* AgCoMnCl6 (P-31c): r2SCAN+U cell volume (18 atoms) 393.7 Å³
* TiVN2 (R-3m): PBEsol unit cell volume (hexagonal axes) 106.4 Å³, number of formula units Z 3
* AlNO4 (I-4): MACE-MPA-0 (machine-learned potential) conventional cell volume (Z = 2) 136.1 Å³
* magnesium orthogermanate (Mg2GeO4) (Fd-3m): SevenNet-l3i5 (machine-learned potential) unit cell volume (Z = 8) 582.1 Å³, volume per atom 10.39 Å³
* chalcopyrite LiInS2 (I-42d): HSEsol+SOC conventional cell volume (Z = 4) 354.6 Å³
* Zr2AuCd (P4mm): PBEsol cell volume V 80.44 Å³, number of atoms in the cell 4
* Ta2Se3 (P21/m): PET-OMat-S (machine-learned potential) cell volume V (Z = 2) 205.0 Å³
* Mn7O6Cl2 (P2): r2SCAN+U unit-cell volume 237.6 Å³, number of atoms in the cell 15
* TaW3 (Fm-3m): LAK cell volume V (16 atoms) 267.2 Å³
* Ti3Ni3PtAs4 (Cm): r2SCAN cell volume (Z = 2) 361.8 Å³
* NiHf2S4 (Fd-3m): r2SCAN unit cell volume 1063 Å³, number of formula units Z 8
* KSn3As3 (Pnma): r2SCAN+rVV10 unit cell volume 810.9 Å³, number of atoms in the cell 28
* Pt8Ag (I4/mmm): HSE06 cell volume 275.5 Å³, number of formula units Z 2
* LuSi2NbO8 (I-4m2): PBE conventional cell volume (24 atoms) 267.7 Å³
* Na2LiVF6 (C2/m): r2SCAN+U volume of the unit cell 225.6 Å³, number of atoms in the cell 20, volume per atom 11.28 Å³
* Cs2K2BeBi2 (R-3m): r2SCAN+D3(BJ) unit cell volume (hexagonal axes) 984.4 Å³, number of formula units Z 3
* BaIn2Te4 (P4/nbm): MACE-MPA-0 (machine-learned potential) unit cell volume (Z = 2) 560.6 Å³
* AuAg3In2 (Pm): r2SCAN+rVV10 cell volume 112.2 Å³, number of atoms in the cell 6
* MgCd5Se3Te3 (Pm): r2SCAN unit cell volume 378.8 Å³, number of formula units Z 1
* beta′-AgZn: PBE volume of the conventional unit cell (2 atoms) 32.20 Å³, volume per atom 16.10 Å³
* Fr3TeS (P-6): r2SCAN+rVV10 cell volume V (Z = 2) 474.7 Å³
* Nb3Si2 (P4/mbm): HSE06 cell volume 157.0 Å³, number of formula units Z 2, volume per atom 15.70 Å³
* Cu4Sb (I4/m): PBEsol unit-cell volume (10 atoms) 135.3 Å³, volume per atom 13.53 Å³
* InGa2Al3P6 (Pm): MACE-MPA-0 (machine-learned potential) cell volume 260.8 Å³, number of formula units Z 1, volume per atom 21.74 Å³
* RhSnSbO6 (Pc): r2SCAN volume of the conventional unit cell 406.8 Å³, number of atoms in the cell 36
* Zr2Ni2Sn (P42/mnm): r2SCAN cell volume V 340.6 Å³, number of formula units Z 4
* Rh3Pd3Pt4H2 (P-4m2): r2SCAN cell volume V (Z = 1) 154.0 Å³
* CaSnS2 (P4/nmm): PBEsol unit-cell volume (8 atoms) 185.8 Å³
* Sc4Hf3O12 (P-1): PBE unit cell volume 225.5 Å³, number of formula units Z 1, volume per atom 11.87 Å³
* iron monoselenide (FeSe) (P63/mmc): PBEsol conventional cell volume 58.58 Å³, number of formula units Z 2, volume per atom 14.64 Å³
* Cd2Ge2P3Sb (C2): r2SCAN+rVV10 conventional cell volume 387.0 Å³, number of formula units Z 2
* YScSe2 (R3m): HSE06 cell volume V (hexagonal axes) 264.4 Å³, number of atoms in the cell 12